Computed values

## RbTiO(NO3)3 [No. 14]
r2SCAN+rVV10 results
unit cell volume: 855.6 Å³
number of atoms in the cell: 60
volume per atom: 14.26 Å³

## In2AlGa5B2P10 [No. 8]
PBEsol results
unit cell volume: 776.2 Å³
number of formula units Z: 2
volume per atom: 19.40 Å³

## K [Fm-3m]
r²SCAN results
conventional cell volume: 306.6 Å³
number of atoms in the cell: 4

## La2YAg [No. 139]
PBEsol results
cell volume: 461.4 Å³
number of formula units Z: 4
volume per atom: 28.84 Å³

## Na2PtAs2 [No. 14]
r²SCAN results
conventional cell volume (Z = 2): 200.0 Å³
volume per atom: 20.00 Å³

## LaInO3 [No. 161]
HSE06 results
cell volume V (hexagonal axes): 429.0 Å³
number of atoms in the cell: 30

## PbMgO3 [R-3]
r2SCAN+rVV10 results
conventional cell volume (hexagonal axes, Z = 6): 362.1 Å³

## Zr2TiMoSb2 [No. 115]
r²SCAN results
volume of the conventional unit cell: 121.0 Å³
number of formula units Z: 1
volume per atom: 20.17 Å³

## TbScO3 [No. 62]
PBE results
unit cell volume: 251.6 Å³
number of formula units Z: 4
volume per atom: 12.58 Å³

## Sr2AgAl [No. 11]
HSE06 results
volume of the conventional unit cell (Z = 2): 268.7 Å³

## Ca5Mg4V6O24 [I4122]
HSE06 results
volume of the unit cell: 1917 Å³
number of atoms in the cell: 156
volume per atom: 12.29 Å³

## Yb2InTaO6 [P21/c]
r²SCAN results
unit cell volume: 250.4 Å³
number of formula units Z: 2